compound & symmetry & case & method & remark & result \\
\hline
CuMgMn$_3$O$_8$ & C2/m & - & r2SCAN+U & - & convex hull distance ΔE$_{hull}$ 93 meV/atom; calculated density 4.49 g/cm^3 \\
melt-quenched amorphous Si$_{0.57}$Hf$_{0.29}$Pb$_{0.14}$O$_{1.86}$ & - & - & r2SCAN & a learned potential made the glass & static dielectric constant ε$_{0}$ 8.687 \\
CuInF6 & R-3 & at 600 K & r2SCAN & - & frequency ω at which the normalized cumulative κ$_{L}$ of 100 nm grains reaches 50% 60 cm-1; frequency ω at which the normalized cumulative κ$_{L}$ of 100 nm grains reaches 90% 172 cm-1 \\
InGaS3 & Cmc21 & holes & HSE06+SOC & - & peak relaxation-time-normalized power factor at 300 K 22 ×10¹⁰ W/(m K² s); peak relaxation-time-normalized power factor at 600 K 46 ×10¹⁰ W/(m K² s); peak relaxation-time-normalized power factor at 900 K 65 ×10¹⁰ W/(m K² s) \\
bixbyite In2O3 & Ia-3 & C on O's site next to Ge on In's site & HSE06 & - & metastable (4+/3+) level relative to the valence band maximum 1.30 eV; metastable (4+/3+) level's depth below the conduction band minimum 1.30 eV \\
Rb$_2$KIF$_6$ & P$\bar{1}$ & - & r2SCAN shifted to the HSE06 gap & - & RI (long-wavelength limit) 1.53; high-frequency relative permittivity 2.35; n at 589 nm 1.55; birefringence Δn at long wavelengths 0.154; birefringence at a wavelength of 589 nm 0.167; Abbe no. 44 \\
Fe2SiO4(PO4) & Pmma & - & r2SCAN+U & - & magnetization M 0.8 Bohr magnetons per atom \\
Tl$_{6}$Te$_{3}$S & C2/m & - & r2SCAN+rVV10 & - & calculated density 8.43 g/cm^3; formation energy with respect to competing phases 41 meV/atom; cohesive energy (E$_{coh}$) 2.77 eV per atom; DOS at E$_{F}$ 0.03 per eV per atom \\